{"compound": "C13H16O4S", "space_group": "P21", "method": "r2SCAN+rVV10", "electrons per atom (filled shells, C 2p)": 2.9, "band centre from the valence band top (filled shells, C 2p) [eV]": -4.38, "electrons per atom (filled shells, H 1s)": 0.7, "band centre from the valence band top (filled shells, H 1s) [eV]": -5.29, "electrons per atom (filled shells, O 2p)": 4.6, "band centre from the valence band top (filled shells, O 2p) [eV]": -3.14}
{"compound": "HfMn₆GaGe₅", "space_group": "P6mm", "method": "r²SCAN", "electrons per atom (filled shells, Ga 4p)": 2.4, "band centre from the Fermi level (filled shells, Ga 4p) [eV]": -3.17, "electrons per atom (filled shells, Ge 4s)": 1.4, "band centre from the Fermi level (filled shells, Ge 4s) [eV]": -9.07, "electrons per atom (filled shells, Ge 4p)": 3.0, "band centre from the Fermi level (filled shells, Ge 4p) [eV]": -3.74}
{"compound": "Sr₂ZnPoO₆", "space_group": "C2/m", "method": "r²SCAN", "electrons per atom (filled shells, Zn 3d)": 9.9, "band centre from the valence band top (filled shells, Zn 3d) [eV]": -4.34, "electrons per atom (filled shells, Po 6p)": 1.3, "band centre from the valence band top (filled shells, Po 6p) [eV]": -4.69, "electrons per atom (filled shells, O 2p)": 5.2, "band centre from the valence band top (filled shells, O 2p) [eV]": -1.86}
{"compound": "HfTi₂NiPd₃As₄", "space_group": "Pm", "method": "r²SCAN", "electrons per atom (filled shells, Pd 4d)": 9.2, "band centre from the Fermi level (filled shells, Pd 4d) [eV]": -3.94, "electrons per atom (filled shells, As 4s)": 1.6, "band centre from the Fermi level (filled shells, As 4s) [eV]": -12.19, "electrons per atom (filled shells, As 4p)": 3.8, "band centre from the Fermi level (filled shells, As 4p) [eV]": -4.30}
{"compound": "CoBr2·2H2O", "space_group": "C2/m", "method": "r2SCAN+U+rVV10", "electrons per atom (filled shells, Co 3d)": 7.2, "band centre from the valence band top (filled shells, Co 3d) [eV]": -3.03, "electrons per atom (filled shells, O 2p)": 5.1, "band centre from the valence band top (filled shells, O 2p) [eV]": -5.37, "electrons per atom (filled shells, H 1s)": 0.4, "band centre from the valence band top (filled shells, H 1s) [eV]": -8.02}
{"compound": "SrCa₄Zn₅", "space_group": "P4/mmm", "method": "r²SCAN", "electrons per atom (filled shells, Zn 3d)": 10, "band centre from the Fermi level (filled shells, Zn 3d) [eV]": -7.17}
{"compound": "LaMg₃", "space_group": "P6₃/mmc", "method": "r²SCAN", "electrons per atom (filled shells, La 5d)": 3.3, "band centre from the Fermi level (filled shells, La 5d) [eV]": -0.98, "electrons per atom (filled shells, La 4f)": 0.1, "band centre from the Fermi level (filled shells, La 4f) [eV]": -0.61}
{"compound": "La₂PdPt₄Al₃", "space_group": "P4̄m2", "method": "r²SCAN", "electrons per atom (filled shells, Pt 5d)": 9.0, "band centre from the Fermi level (filled shells, Pt 5d) [eV]": -3.81, "electrons per atom (filled shells, Al 3p)": 2.1, "band centre from the Fermi level (filled shells, Al 3p) [eV]": -3.40}
{"compound": "CaZrSb", "space_group": "I4/mmm", "method": "r2SCAN+rVV10", "electrons per atom (filled shells, Zr 4d)": 3.2, "band centre from the Fermi level (filled shells, Zr 4d) [eV]": -1.48, "electrons per atom (filled shells, Sb 5s)": 1.6, "band centre from the Fermi level (filled shells, Sb 5s) [eV]": -9.88, "electrons per atom (filled shells, Sb 5p)": 4.4, "band centre from the Fermi level (filled shells, Sb 5p) [eV]": -3.09}
{"compound": "Na₃CrV₂Se₆", "space_group": "C2/m", "method": "r²SCAN", "electrons per atom (filled shells, Cr 3d)": 4.7, "band centre from the valence band top (filled shells, Cr 3d) [eV]": -2.29, "electrons per atom (filled shells, V 3d)": 3.6, "band centre from the valence band top (filled shells, V 3d) [eV]": -1.71, "electrons per atom (filled shells, Se 4p)": 4.9, "band centre from the valence band top (filled shells, Se 4p) [eV]": -2.83}
{"compound": "MgGa2Bi", "space_group": "P4/mmm", "method": "r²SCAN", "electrons per atom (filled shells, Ga 4s)": 1.5, "band centre from the Fermi level (filled shells, Ga 4s) [eV]": -5.23, "electrons per atom (filled shells, Ga 4p)": 1.9, "band centre from the Fermi level (filled shells, Ga 4p) [eV]": -3.72, "electrons per atom (filled shells, Bi 6s)": 1.8, "band centre from the Fermi level (filled shells, Bi 6s) [eV]": -10.99}
{"compound": "C₆H₅N₃O₃", "space_group": "P2₁/c", "method": "r2SCAN+rVV10", "electrons per atom (filled shells, N 2p)": 2.9, "band centre from the valence band top (filled shells, N 2p) [eV]": -5.31}
{"compound": "K₂Cr₂NpS₆", "space_group": "C2/m", "method": "r²SCAN", "electrons per atom (filled shells, K 3p)": 6.0, "band centre from the valence band top (filled shells, K 3p) [eV]": -13.90, "electrons per atom (filled shells, Cr 3d)": 4.6, "band centre from the valence band top (filled shells, Cr 3d) [eV]": -2.09, "electrons per atom (filled shells, Np 6d)": 2.3, "electrons per atom (filled shells, Np 5f)": 4.0}
{"compound": "HoNiSb", "space_group": "F4̄3m", "method": "r²SCAN", "electrons per atom (filled shells, Sb 5p)": 3.7, "band centre from the valence band top (filled shells, Sb 5p) [eV]": -3.32}
{"compound": "LiScPtIn", "space_group": "F-43m", "method": "r²SCAN", "electrons per atom (filled shells, Sc 3d)": 1.8, "band centre from the Fermi level (filled shells, Sc 3d) [eV]": -1.95, "electrons per atom (filled shells, Pt 5d)": 9.0, "band centre from the Fermi level (filled shells, Pt 5d) [eV]": -3.36, "electrons per atom (filled shells, In 5s)": 1.2, "band centre from the Fermi level (filled shells, In 5s) [eV]": -6.01}
{"compound": "BaMn₂V₂O₈", "space_group": "I4₁/acd", "method": "r2SCAN+U", "electrons per atom (filled shells, Ba 5p)": 5.9, "band centre from the valence band top (filled shells, Ba 5p) [eV]": -11.58, "electrons per atom (filled shells, Mn 3d)": 5.1, "band centre from the valence band top (filled shells, Mn 3d) [eV]": -2.41, "electrons per atom (filled shells, V 3d)": 2.9, "band centre from the valence band top (filled shells, V 3d) [eV]": -4.29}
{"compound": "TiSn₂", "space_group": "I4/mcm", "method": "r²SCAN", "electrons per atom (filled shells, Ti 3d)": 3.1, "band centre from the Fermi level (filled shells, Ti 3d) [eV]": -1.56, "electrons per atom (filled shells, Sn 5s)": 1.5, "band centre from the Fermi level (filled shells, Sn 5s) [eV]": -7.47, "electrons per atom (filled shells, Sn 5p)": 2.6, "band centre from the Fermi level (filled shells, Sn 5p) [eV]": -3.08}
{"compound": "K₅Se₃", "space_group": "I4/m", "method": "r2SCAN+rVV10", "electrons per atom (filled shells, K 3p)": 6.0, "band centre from the valence band top (filled shells, K 3p) [eV]": -13.62, "electrons per atom (filled shells, Se 4p)": 5.2, "band centre from the valence band top (filled shells, Se 4p) [eV]": -0.84}
{"compound": "Ba₂Pt₃Sn₅", "space_group": "Ibam", "method": "r²SCAN", "electrons per atom (filled shells, Sn 5p)": 2.9, "band centre from the Fermi level (filled shells, Sn 5p) [eV]": -3.04}
{"compound": "CaAlSn₂", "space_group": "I4/mmm", "method": "r²SCAN", "electrons per atom (filled shells, Al 3p)": 2.0, "band centre from the Fermi level (filled shells, Al 3p) [eV]": -4.43, "electrons per atom (filled shells, Sn 5s)": 1.5, "band centre from the Fermi level (filled shells, Sn 5s) [eV]": -7.02, "electrons per atom (filled shells, Sn 5p)": 3.1, "band centre from the Fermi level (filled shells, Sn 5p) [eV]": -2.45}
{"compound": "Pd₃PtGe₂", "space_group": "Ibam", "method": "r²SCAN", "electrons per atom (filled shells, Pd 4d)": 9.3, "band centre from the Fermi level (filled shells, Pd 4d) [eV]": -3.47, "electrons per atom (filled shells, Pt 5d)": 9.0, "band centre from the Fermi level (filled shells, Pt 5d) [eV]": -4.34, "electrons per atom (filled shells, Ge 4s)": 1.5, "band centre from the Fermi level (filled shells, Ge 4s) [eV]": -9.54}
{"compound": "Mg₂CuGe₂", "space_group": "C2/m", "method": "r²SCAN", "electrons per atom (filled shells, Cu 3d)": 9.7, "band centre from the Fermi level (filled shells, Cu 3d) [eV]": -3.80, "electrons per atom (filled shells, Ge 4s)": 1.6, "band centre from the Fermi level (filled shells, Ge 4s) [eV]": -8.93, "electrons per atom (filled shells, Ge 4p)": 3.8, "band centre from the Fermi level (filled shells, Ge 4p) [eV]": -3.35}
{"compound": "Tl₃Cd₂NpSe₆", "space_group": "C2/m", "method": "r2SCAN+rVV10", "electrons per atom (filled shells, Tl 6s)": 1.9, "electrons per atom (filled shells, Tl 6p)": 1.0, "electrons per atom (filled shells, Cd 4d)": 10, "electrons per atom (filled shells, Np 6d)": 2.4}
{"compound": "CaLa₄Co", "space_group": "P2₁/m", "method": "r²SCAN", "electrons per atom (filled shells, La 5d)": 2.4, "band centre from the Fermi level (filled shells, La 5d) [eV]": -1.14, "electrons per atom (filled shells, La 4f)": 0.1, "band centre from the Fermi level (filled shells, La 4f) [eV]": -1.10, "electrons per atom (filled shells, Co 3d)": 7.9, "band centre from the Fermi level (filled shells, Co 3d) [eV]": -1.65}
{"compound": "IrIn₃F", "space_group": "Cmmm", "method": "r2SCAN+rVV10", "electrons per atom (filled shells, Ir 5d)": 8.2, "band centre from the Fermi level (filled shells, Ir 5d) [eV]": -2.51, "electrons per atom (filled shells, In 5s)": 1.3, "band centre from the Fermi level (filled shells, In 5s) [eV]": -4.79, "electrons per atom (filled shells, In 5p)": 1.4, "band centre from the Fermi level (filled shells, In 5p) [eV]": -2.84}
{"compound": "ZrVRh6", "space_group": "P4/mmm", "method": "r²SCAN", "electrons per atom (filled shells, Zr 4d)": 2.9, "band centre from the Fermi level (filled shells, Zr 4d) [eV]": -2.95, "electrons per atom (filled shells, V 3d)": 3.7, "band centre from the Fermi level (filled shells, V 3d) [eV]": -2.31, "electrons per atom (filled shells, Rh 4d)": 8.2, "band centre from the Fermi level (filled shells, Rh 4d) [eV]": -2.89}
{"compound": "K₃Np₂O₇", "space_group": "P1̄", "method": "r2SCAN+U", "electrons per atom (filled shells, O 2p)": 4.6, "band centre from the valence band top (filled shells, O 2p) [eV]": -2.90}
{"compound": "ZnInCrS₄", "space_group": "Imma", "method": "r²SCAN", "electrons per atom (filled shells, Zn 3d)": 10, "band centre from the valence band top (filled shells, Zn 3d) [eV]": -6.45, "electrons per atom (filled shells, In 5s)": 0.9, "band centre from the valence band top (filled shells, In 5s) [eV]": -6.35, "electrons per atom (filled shells, In 5p)": 1.6, "electrons per atom (filled shells, Cr 3d)": 4.6}
{"compound": "K2YUS4", "space_group": "P2/m", "method": "r2SCAN+rVV10", "electrons per atom (filled shells, K 3p)": 6.0, "band centre from the Fermi level (filled shells, K 3p) [eV]": -15.34, "electrons per atom (filled shells, Y 4d)": 1.7, "electrons per atom (filled shells, U 6d)": 2.1, "electrons per atom (filled shells, U 5f)": 3.1, "band centre from the Fermi level (filled shells, U 5f) [eV]": -0.93}
{"compound": "InAlSe3", "space_group": "Cmc21", "method": "r2SCAN+rVV10", "electrons per atom (filled shells, In 5s)": 1.0, "band centre from the valence band top (filled shells, In 5s) [eV]": -5.55, "electrons per atom (filled shells, In 5p)": 1.6, "electrons per atom (filled shells, Al 3p)": 1.6, "electrons per atom (filled shells, Se 4p)": 4.6, "band centre from the valence band top (filled shells, Se 4p) [eV]": -2.02}
{"compound": "Na₂LiCrH₆", "space_group": "Fm3̄m", "method": "r²SCAN", "electrons per atom (filled shells, Cr 3d)": 4.9, "band centre from the valence band top (filled shells, Cr 3d) [eV]": -0.65, "electrons per atom (filled shells, H 1s)": 1.4, "band centre from the valence band top (filled shells, H 1s) [eV]": -1.86}
{"compound": "PtAg₆Au", "space_group": "P4/mmm", "method": "r²SCAN", "electrons per atom (filled shells, Pt 5d)": 9.3, "band centre from the Fermi level (filled shells, Pt 5d) [eV]": -2.20, "electrons per atom (filled shells, Ag 4d)": 9.9, "band centre from the Fermi level (filled shells, Ag 4d) [eV]": -4.56, "electrons per atom (filled shells, Au 5d)": 9.8, "band centre from the Fermi level (filled shells, Au 5d) [eV]": -4.29}